At the r2SCAN meta-GGA level, Ba$_{3}$IrC$_{4}$ (C2/m) (remark: metallic, and in good metals electrons carry most of the heat) shows a B/G ratio of 2.81, a compressional wave velocity of 3.38 km s⁻¹, a shear wave velocity of 1.66 km s⁻¹, an average acoustic velocity of 1.86 km s⁻¹, a Debye temp. of 198 K and a minimum lattice thermal conductivity κ$_{min}$ of 0.47 W/mK.
According to r2SCAN meta-GGA, Sc$_{4}$PdAgZn$_{2}$ (R$\bar{3}$m) has a density of electronic states at ε$_{F}$ of 0.64 per eV per atom.
According to r2SCAN meta-GGA, K$_{3}$ScCr$_{2}$S$_{6}$ (C2/m) has a N$_{v}$ at room temperature of 3e+20 cm⁻³, an energy separation to the next valence band of the same spin of 0.00 eV and a splitting between the highest spin-up and highest spin-down valence states of 0.12 eV.
According to r2SCAN meta-GGA, Nb$_{6}$Zn$_{7}$ (R$\bar{3}$m) has an a-axis resistivity at room temperature of 64 uOhm cm and a ρ$_{c}$(300 K) of 34 uOhm cm.
At the DD-RSH-CAM level, α-CO shows a computed E$_{g}$ (direct) of 13.00 eV.
At the HSE06+D3(BJ) level, SbN$_{9}$ (R$\bar{3}$) (at 6 GPa) shows a wavenumber of the lowest-lying optical phonon at the Brillouin zone centre (negative if imaginary) of 83.53 cm-1.
At the r2SCAN meta-GGA level, LiSmSn (P63mc) shows an unscreened plasma energy of the conduction electrons of 1.69 eV, a lowest of the three principal unscreened plasma energies of 1.51 eV, a lowest plasmon frequency of 12.94 eV, a total solar absorptance of an opaque surface of 54 %, a luminous transmittance of a 10 nm thick film of 32 % and a width of the photon-energy range with hyperbolic dispersion of 0.00 eV.
According to PBEsol + SOC, Pd$_{5}$SnSi (P4/mmm) has a phonon energy at 50% accumulation of the 77 K electrical resistivity of 10 meV.